Within DFT (PBEsol), IrPt2PdSi4 in Pm is found to have a unit cell volume (Z = 1) of 116.7 Å³. orthorhombic Ba₃SnTe in Pnma was studied in r2SCAN meta-GGA, where its unit cell volume (20 atoms) equals 1001 Å³. Within DFT-LDA, trigonal Na₂ThSb₂ in P3̄m1 is found to have a conventional cell volume of 149.9 Å³ and a number of atoms in the cell of 5. monoclinic ordered Hf₀.₅Ti₀.₅O₂ in P2/c was studied in r2SCAN meta-GGA, where its volume of the unit cell equals 132.8 Å³, its number of atoms in the cell equals 12 and its volume per atom equals 11.07 Å³.